Computed values

Mn2CoAl3 [P4/mmm]; r²SCAN; magnetic moment per formula unit 0.00 μB
WVTe4 [Amm2]; r²SCAN (remark: another spin order may be lower); magnetic moment per formula unit 1.00 μB